According to r2SCAN+U, Eu2NiMnO6 (P21/c) has a spin splitting between the valence band edges of 0.62 eV and an opposite-spin conduction band edge above the CBM of 2.60 eV.
According to r²SCAN, Ni3Sc8 (C2/m) has an elastic constant C11 of 122 GPa, an elastic constant C12 of 49.0 GPa, an elastic constant C13 of 58.2 GPa, an elastic constant C22 of 134 GPa, an elastic constant C23 of 54.0 GPa and an elastic constant C33 of 124 GPa.